Simulation summary

With r2SCAN, we obtain for InAl5 in C2/m an E_hull of 115 meV per atom, a crystal binding energy relative to isolated atoms of 3.28 eV per atom, a N(EF) of 0.38 per eV per atom, a bare linear specific-heat coefficient γb of 5.34 mJ/(mol K²) and a density of 3.91 g/cm^3.
With r²SCAN+rVV10, we obtain for Ba2MgSb2 in Ibam a heat capacity at constant volume (50 K) of 67.0 J/(mol K), a heat capacity at constant volume (100 K) of 99.0 J/(mol K), a heat capacity at constant volume (200 K) of 116.5 J/(mol K), a heat capacity at constant volume (298 K) of 121.0 J/(mol K), a heat capacity at constant volume (600 K) of 123.5 J/(mol K) and a heat capacity at constant volume (1000 K) of 124.5 J/(mol K).
Calculations on SrAuF4 in I4/mcm with r2SCAN yield a heat capacity at constant volume (50 K) of 37.8 J/(mol K), a heat capacity at constant volume (100 K) of 81.0 J/(mol K), a heat capacity at constant volume (200 K) of 120.6 J/(mol K), a heat capacity at constant volume (298 K) of 135.0 J/(mol K), a heat capacity at constant volume (600 K) of 145.8 J/(mol K) and a heat capacity at constant volume (1000 K) of 148.2 J/(mol K).
With r²SCAN+rVV10, we obtain for Sr2InTeSe5 in Cmc2_1 an E_hull of 75 meV per atom, a crystal binding energy relative to isolated atoms of 3.71 eV per atom, a N(EF) of 0.06 per eV per atom, a bare linear specific-heat coefficient γb of 1.17 mJ/(mol K²), a density of 5.31 g/cm^3 and a formation energy E_f calculated with spin–orbit coupling (SOC) of -1.203 eV per atom.